First-principles data

CsPd2As2 [C2/m, monoclinic] was studied in r2SCAN+rVV10, where its conventional cell volume equals 259.4 Å³ and its number of formula units Z equals 2.
Within PBE0, Hf2GeO6 [C2/c, monoclinic] is found to have a unit cell volume of 390.2 Å³ and a number of atoms in the cell of 36.
Within DFT-PBEsol, Y2Ga2AlN5 [R3m, rhombohedral] is found to have a conventional cell volume (hexagonal axes, 30 atoms) of 410.0 Å³.
AlIn3N4 [Pm-3m, cubic] was studied in DFT-PBEsol, where its unit cell volume equals 93.56 Å³ and its number of formula units Z equals 1.
Within OFR2, ScZrGa [I4mm, tetragonal] is found to have a cell volume V of 120.7 Å³ and a number of atoms in the cell of 6.
Within DFT-r2SCAN, SiN2 [Pa-3, cubic] is found to have a cell volume V (12 atoms) of 87.57 Å³.
C2F6S [P2_1/m, monoclinic] was studied in r2SCAN+D3(BJ), where its unit-cell volume equals 242.9 Å³, its number of atoms in the cell equals 18 and its volume per atom equals 13.49 Å³.
Within DFT-r2SCAN, BaSrIr2Sn2 [P4/nmm] is found to have a volume of the unit cell of 328.1 Å³ and a number of atoms in the cell of 12.
Within r2SCAN+rVV10, bcc Bi is found to have a unit cell volume (2 atoms) of 61.30 Å³.
Within r2SCAN+SOC, LaMgPtGe2 [I-4m2, tetragonal] is found to have a unit cell volume of 200.1 Å³ and a number of atoms in the cell of 10.
Within DFT-HSE06, Na2PbSnCl6 [R3, rhombohedral] is found to have a cell volume V (hexagonal axes, 30 atoms) of 889.5 Å³.
Within DFT-PBEsol, 3R-YCuO2 is found to have a cell volume (hexagonal axes) of 180.4 Å³, a number of atoms in the cell of 12 and a volume per atom of 15.03 Å³.
Within DFT (LDA), Al4N3P [Cm, monoclinic] is found to have a volume of the conventional unit cell of 197.9 Å³, a number of formula units Z of 2 and a volume per atom of 12.37 Å³.
Within DFT-PBE, CoPtSi2 [P2_1, monoclinic] is found to have a unit-cell volume of 102.7 Å³, a number of formula units Z of 2 and a volume per atom of 12.84 Å³.
Within DFT-PBEsol, RbKZnO2 [I4mm, tetragonal] is found to have a unit cell volume of 212.7 Å³ and a number of formula units Z of 2.
InAlTeO6 [P-31c, trigonal] was studied in r2SCAN+rVV10, where its unit cell volume equals 197.3 Å³ and its number of atoms in the cell equals 18.